Y6Ir5 (Immm) by r²SCAN => formation energy -0.85 eV/atom
Sr3Cu2O4Cl2 (I4/mmm) by r2SCAN shifted to the HSE06 gap => calculated onset above band gap 0.94 eV, onset of direct absorption at 10 per μm 3.39 eV, direct absorption at 589 nm 0.00 per μm, efficiency of an ideal solar cell 0.5 μm thick by direct absorption 1.2 %
CeAuCd(10-11) surface (P-62m), top layer Cd, then Ce by r²SCAN => work function 3.07 eV
half-Heusler ThNiSn by r2SCAN+rVV10 => shear modulus 54 GPa, Young's modulus 140 GPa
Tl4V2O7 (P-3m1), hole-type charge carriers by r2SCAN + spin-orbit coupling => highest power factor over relaxation time (with a coefficient of at least 100 microvolt per K, 300 K) 3.6 ×10¹⁰ W/(m K² s)
V6AuSn (Pm-3) by r2SCAN + spin-orbit coupling => orbital moments (spins along [111], V) -0.017 μB, orbital moments (spins along [2 −1 −1], V) -0.021 μB
Mn2IrSi (I-4m2) by r²SCAN (remark: metallic, and in good metals electrons carry most of the heat) => bulk over shear modulus 2.35, longitudinal sound speed 4.99 km/s, transverse sound speed 2.60 km/s, mean sound speed 2.91 km/s, Debye temperature 367 K, minimum lattice thermal conductivity 1.0 W/(m K)
Mg3CuAg2In3 (P-62m) by r²SCAN => states at the Fermi level 0.29 per eV per atom